compound & symmetry & functional & result \\
\hline
C$_{13}$H$_9$BrOS & P2$_1$, #4 & r2SCAN+rVV10 & EFG tensor eigenvalue V$_{zz}$ for O -16.8 ×10²¹ V/m²; EFG asymmetry parameter η at the O site 0.06; O quadrupolar coupling constant C$_Q$ (absolute value) 10.4 MHz; maximum oxygen nuclear quadrupole resonance (NQR) frequency 3.12 MHz; EFG tensor eigenvalue V$_{zz}$ for S 15.5 ×10²¹ V/m²; EFG asymmetry parameter η at the S site 0.31 \\
SrZrF$_6$ (strontium hexafluorozirconate) & Cmme, #67 & DFT-r2SCAN & EFG tensor eigenvalue V$_{zz}$ for Sr 5.06 ×10²¹ V/m²; EFG asymmetry parameter η at the Sr site 0.33; Sr quadrupolar coupling constant C$_Q$ (absolute value) 37.3 MHz; maximum strontium nuclear quadrupole resonance (NQR) frequency 6.17 MHz; EFG tensor eigenvalue V$_{zz}$ for Zr 8.67 ×10²¹ V/m²; EFG asymmetry parameter η at the Zr site 0.05 \\